Q: What does r2SCAN+rVV10 give for AuCoTe4 (C2/m, monoclinic)?
A: The resistivity–mean free path product along the worst axis is 58.9 ×10⁻¹⁶ Ω m².

Q: What does r2SCAN with spin–orbit coupling give for Co4Mn3Cr (I4/mmm, tetragonal)?
A: The Co orbital moment for magnetization along the c axis is 0.050 μ_B.

Q: What does DFT (r2SCAN) give for Zn5Ta4 (I4/mmm, tetragonal)?
A: The interband part of Im ε(ω) at a photon energy of 3 eV is 16 and the interband part of Im ε(ω) at a photon energy of 5 eV is 12.

Q: What does optB88-vdW give for a neutral scandium monovacancy in HfSc2Mg (P4/mmm, tetragonal) (48-atom supercell, elemental reference states) (remark: doubtful: it includes the strain energy of another functional's geometry)?
A: The ΔEf is 1.84 eV.

Q: What does DFT (r2SCAN) give for HoYCu2O4 (P-3m1)?
A: The electron density-of-states effective mass is 1.9 m₀, the effective density of states at the conduction band edge at 300 K is 6.6e+19 cm⁻³, the splitting between the lowest and second-lowest conduction bands is 0.48 eV, the mh* is 3.5 m₀, the hole DOS mass mdh is 13 m₀ and the effective density of states in the valence band at 300 K is 1.2e+21 cm⁻³.

Task: estimate the r2SCAN with spin–orbit coupling result for Pd6RhFe (P4/mmm, tetragonal).
Answer: magnetization due to electron spin 0.68 T

Q: What does DFT (r2SCAN) give for MgNbRuRh (F-43m)?
A: The interband part of Im ε(ω) at a photon energy of 0.5 eV is 56, the interband part of Im ε(ω) at a photon energy of 0.75 eV is 52, the interband part of Im ε(ω) at a photon energy of 1 eV is 41, the interband part of Im ε(ω) at a photon energy of 1.25 eV is 34, the interband part of Im ε(ω) at a photon energy of 1.5 eV is 32 and the interband part of Im ε(ω) at a photon energy of 2 eV is 21.

Q: What does r2SCAN+rVV10 give for a (100)-oriented surface of CrV7 (I4/mmm, tetragonal) (t_film = 4.2 Å)?
A: The work function is 4.80 eV.

Q: What does DD-RSH-CAM with spin-orbit coupling give for Ca2BaO3 (P-3m1, trigonal)?
A: The calculated DD-RSH-CAM Eg(min. direct) − Eg(fundamental) is 0.20 eV.

Task: estimate the DFT (r2SCAN) result for La2MgRh3Sb4 (P-4m2).
Answer: small-sphere absorption in water over the 400–700 nm range 16 μm²/μm³ and small-sphere absorption in water over the 700–1350 nm range 8.6 μm²/μm³

Q: What does DFT (r2SCAN) give for a (100)-oriented surface of Al7Co2Fe2 (C2/m, monoclinic) (t_film = 8.9 Å)?
A: The mean NN distance is 2.423 Å, the film thickness (nucleus to nucleus) is 8.014 Å and the minimum distance between any two atoms is 2.359 Å.

Q: What does DFT (r2SCAN) give for Al8Ni (I4/mmm, tetragonal)?
A: The width of the hyperbolic frequency range is 0.00 eV and the interband ε2 averaged over 800–2500 nm is 69.

Q: What does r2SCAN+rVV10 give for MoSn2O5 (P21/c, monoclinic)?
A: The density ρ is 5.25 g/cm^3, the decomposition energy (negative if stable) is 120 meV per atom and the E_coh per atom is 5.18 eV/atom.

Task: estimate the hybrid DFT (HSE06) result for AgPdSr (Imma, orthorhombic).
Answer: density of electronic states g(E) within roughly 0.4 eV on either side of the Fermi level 0.264 states/eV per atom, Hill-averaged shear modulus GH 24.53 GPa, Hill-averaged Young's modulus 64.93 GPa, Hill-averaged Poisson ratio 0.323, longitudinal sound velocity vl (polycrystalline) 3.539 km s⁻¹ and shear sound speed (polycrystalline) 1.808 km s⁻¹

Q: What does PET-OMAD-S (machine-learned potential) give for CuAgAu2 (Cmmm, orthorhombic)?
A: The lowest zone-center optical phonon frequency (negative if imaginary) is 44.41 cm^-1.

Q: What does r2SCAN+rVV10 give for SnY8Sb5 (I-4, tetragonal)?
A: The tin electric field gradient (Vzz) is 5.46 ×10²¹ V/m² and the EFG asymmetry parameter η at the Sn site is 0.00.

Task: estimate the PET-MAD-S 1.6 (machine-learned potential) result for ZnMgO2 (R3m, rhombohedral) (biaxially strained by -2% in the (0001) plane).
Answer: average lattice thermal conductivity at 300 K 45.76 W m⁻¹ K⁻¹, basal-plane (⊥ c) lattice thermal conductivity at T = 300 K 51.41 W m⁻¹ K⁻¹, c-axis lattice thermal conductivity at 300 K 34.47 W m⁻¹ K⁻¹ and direction-averaged lattice contribution to the thermal conductivity at 300 K with every element isotopically pure 50.15 W m⁻¹ K⁻¹

Task: estimate the DFT (r2SCAN) result for a (11-20)-oriented surface of CrMo2VN4 (P3m1, trigonal) (t_film = 4.2 Å).
Answer: mean NN distance 1.953 Å, film thickness (nucleus to nucleus) 2.767 Å and minimum distance between any two atoms 1.827 Å

Q: What does DFT (r2SCAN) give for Zn8Se7S (F-43m, cubic)?
A: The phonon free energy at 50 K is 29 meV per atom, the phonon free energy at 100 K is 25 meV per atom, the phonon free energy at 200 K is 4 meV per atom, the phonon free energy at 298 K is -27 meV per atom, the phonon free energy at 600 K is -167 meV per atom and the phonon free energy at 1000 K is -411 meV per atom.

Q: What does DFT (PBEsol) give for a (100)-oriented surface of IrHfGe (Pnma, orthorhombic) (t_film = 6.5 Å)?
A: The density of electronic states g(E) within roughly 0.2 eV on either side of the Fermi level is 0.666 states/eV per atom.

Task: estimate the DFT (PBEsol) result for SnGe6C (P3m1, trigonal) (uniaxially strained by +1.5% along [0001]) (remark: without LO-TO splitting).
Answer: maximum zone-center phonon frequency (no LO-TO splitting) 572 cm^-1

Task: estimate the DFT (PBEsol) result for iron incorporated on the molybdenum sublattice in PtMo2Nb (P42/mmc, tetragonal) (1 in every 16 substituted).
Answer: lattice constant a 4.992 Å, c-axis length 5.019 Å, mean dopant–neighbour distance over the 14 closest atoms 2.881 Å and ΔV/V (per-atom volumes) -0.752 %

Task: estimate the DFT (r2SCAN) result for RhGe2 (I4/mcm, tetragonal).
Answer: width of the hyperbolic frequency range 0.00 eV and interband ε2 averaged over 800–2500 nm 25

Task: estimate the DFT (r2SCAN) result for Y8As3PSe4 (R-3m, rhombohedral).
Answer: compression modulus 82 GPa